Computed values

## Sc2Al [P63/mmc]
r2SCAN results
electric field gradient (EFG) Vzz at aluminum nuclei: 0.81 ×10²¹ V/m²
Al-site field-gradient asymmetry parameter: 0.00
size of the Al NMR quadrupolar coupling CQ: 2.86 MHz
highest Al NQR frequency: 0.857 MHz

## Rb3TlCr2Br9 [P-3m1]
r²SCAN+U+rVV10 results
Cr spin moment magnitude (with SOC): 3.28 μB

## TaVGe [No. 189]
HSE06 results
mean density of states in a window of roughly ±0.2 eV centred on EF: 0.145 states/eV per atom
spin polarisation near the Fermi level: -11.84 %
maximum atom-resolved spin moment: 1.681 μB

## Y2Cu17 [R-3m]
r2SCAN results
bulk modulus K: 133 GPa